DFT results

Hg2As3Br (C2/c), (110) surface, 12.1 Å film / TASK / VBM depth below vacuum 5.74 eV
C2 Mg1 Na2 O6 (R-3, No. 148), B substituting for C (B_{C}), 1 in 8 / optB88-vdW (remark: doubtful: it includes the strain energy of another functional's geometry) / substitution energy -1.12 eV
Ru1 Sn2 (Fm-3m, No. 225) / HSE12s / elastic modulus C44 30.18 GPa / Poisson's ratio ν_H in the Hill approximation 0.385 / v_L (polycrystal) 4.327 km s⁻¹ / transverse wave speed c_T in a polycrystalline solid 1.868 km s⁻¹ / Debye temperature Θ_D from the average sound velocity 228.9 K
La1 N4 P1 Zn2 (I-42m, No. 121) / r2SCAN (remark: signs depend on the cell's orientation) / nonlinear optical coefficient d14 -9.14 pm/V
amorphous Si56Mg32Y12 oxide / r2SCAN (remark: a learned potential made the glass) / ε_s 7.20
Ir1 Ni9 Zn2 (P4/mmm, No. 123) / r2SCAN / electronic density of states N(E_F) with SO coupling 0.76 per eV per atom / atomization energy per atom with SOC 4.28 eV per atom
NdMn12 (I-4m2) / r2SCAN / orbital-resolved DOS at E_F for Nd 5d (eV⁻¹ per Nd atom) 0.79 / orbital-resolved DOS at E_F for Mn 3d (eV⁻¹ per Mn atom) 0.31
Cu2 Rh1 Sn1 (C2/m, No. 12) / LDA / density of states within about 0.4 eV of the Fermi energy 0.459 states/eV per atom
Cd3 S1 Te3 Zn1 (Amm2, No. 38) / HSE06 / effective mass of electrons 0.13 m_0
hexagonal BaVSe3 / r2SCAN / ε″ (interband, 3 eV) 7.4 / ε″ (interband, 5 eV) 6.6
As2 Bi3 Ga2 In3 (R3m, No. 160), on the lattice of In3Ga2As2Sb3 / r2SCAN / average distance from each atom to its closest neighbor 2.608 Å / Bi-site bond length averaged over the 4 nearest neighbours 2.744 Å
Ge1 K4 Se4 (P-43n, No. 218), Ge vacancy (V_{Ge}), site 6c at 0.25 0.5 0 / r²SCAN+rVV10 with HSE06 band edges (remark: further charges may be stable) / full width at half maximum of the emission band at 300 K for electron capture at charge +1 0.45 eV
Co5 Si4 W1 (P4/mmm, No. 123) / PBEsol / theoretical electronic band gap 0.00 eV
Bi1 La6 Zn5 (Cmmm, No. 65) / r2SCAN / net spin moment 0.00 μB per atom
Ca1 Hf5 O11 (Cmcm, No. 63) / r2SCAN / E_form -3.68 eV per atom
Br3 Cs1 In1 Rb1 (Cmmm, No. 65) / r²SCAN+rVV10 / atomic volume 37.8 Å^3/atom
C2H10ClN2O2P (P21) / r²SCAN+rVV10 / principal component of the electric field gradient at the phosphorus site -2.01 ×10²¹ V/m² / (V_xx − V_yy)/V_zz at the P site 0.30 / principal component of the electric field gradient at the chlorine site 1.22 ×10²¹ V/m² / (V_xx − V_yy)/V_zz at the Cl site 0.90 / magnitude of the Cl quadrupole coupling constant 2.41 MHz / max. NQR freq. (Cl) 1.36 MHz
orthorhombic BeSiN2 (Pna21), interstitial N / DD-RSH-CAM / acceptor ionization energy (1-/0) 4.06 eV / charge-state transition level (1-/0) under the CBM 3.44 eV / charge-state transition level (3-/1-) referenced to the VBM 6.10 eV / charge-state transition level (3-/1-) under the CBM 1.41 eV
O3 Ti1 V1 (R3c, No. 161) / r2SCAN / E_form -2.98 eV per atom
Sr2SnTe2S2 (P21/m) / r²SCAN+rVV10 / E above hull 85 meV atom⁻¹ / crystal binding energy relative to isolated atoms 4.07 eV per atom / theoretical density 4.82 g cm⁻³ / E_form (SOC) -1.418 eV per atom
Ba2 N3 Np1 (Cmme, No. 67) / r2SCAN / average Bader volume per Ba atom 26.3 Å³ / average Bader volume per Np atom 21.7 Å³ / average Bader volume per N atom 16.9 Å³
Cu2 Si1 Sr1 (R-3m, No. 166), (0001) surface, terminated by a half-occupied layer of Sr over Cu / r2SCAN / azimuthally averaged tensile surface stress 0.7 N/m
Al3 Hf2 Ir2 Ni1 Zr1 (Amm2, No. 38) / r2SCAN / average Bader volume per Hf atom 13.4 Å³ / average Bader volume per Zr atom 13.4 Å³ / average Bader volume per Ni atom 25.0 Å³ / average Bader volume per Ir atom 28.6 Å³ / average Bader volume per Al atom 9.0 Å³
Cd1 Li1 Rh1 Sn1 (P63mc, No. 186) / r²SCAN+rVV10 / atomic volume 17.5 Å^3/atom